trigonal SnZn$_2$Pt$_2$ (P$\bar{3}$m1, trigonal); GGA-PBEsol; unit-cell volume (Z = 1) 87.41 Å³; volume per atom 17.48 Å³
rhombohedral GeTe$_7$S$_{16}$ (R$\bar{3}$m, rhombohedral); HSE06+D3; unit-cell volume (hexagonal axes) 1646 Å³; number of formula units Z 3
HfCrCN (R3m); MACE-MPA-0 (machine-learned potential); unit-cell volume (hexagonal axes) 120.0 Å³; number of atoms in the cell 12
trigonal Ni$_4$YPSe$_4$ (P3, trigonal); r2SCAN+rVV10; unit-cell volume (Z = 8) 1516 Å³
BiVO4 (P21/c); r2SCAN+U; unit-cell volume (Z = 4) 342.5 Å³
rhombohedral LaRa$_2$SbO$_6$ (R$\bar{3}$, rhombohedral); GGA-PBEsol; unit-cell volume (hexagonal axes, 30 atoms) 492.1 Å³
KZnCrTe3 (P21/m); r2SCAN+rVV10; unit-cell volume (12 atoms) 354.0 Å³
tetragonal ScYN$_2$ (P4/mmm, tetragonal); GGA-PBEsol; unit-cell volume 51.37 Å³; number of formula units Z 1
monoclinic TiSiGe (Pm, monoclinic); HSE; unit-cell volume 89.66 Å³; number of formula units Z 2
cubic NiBa$_2$PoO$_6$ (Fm$\bar{3}$m, cubic); r2SCAN+U; unit-cell volume (Z = 4) 564.8 Å³
MgZr4C2N3 (Immm); r²SCAN; unit-cell volume (20 atoms) 244.6 Å³
orthorhombic AlSc$_2$GaN$_4$ (Pmmm, orthorhombic); r2SCAN+SOC; unit-cell volume (8 atoms) 82.08 Å³
In4As3P (P-43m); GFN1-xTB (tight binding); unit-cell volume (8 atoms) 221.4 Å³
orthorhombic Ti$_2$Ba$_3$O$_7$ (Fmm2, orthorhombic); r²SCAN; unit-cell volume (Z = 4) 691.2 Å³
Pd4AuCu (P4/mmm); EAM (force field); unit-cell volume (6 atoms) 88.22 Å³
TaAl5 (P-3m1); GGA-PBEsol; unit-cell volume 198.6 Å³; number of formula units Z 2; volume per atom 16.55 Å³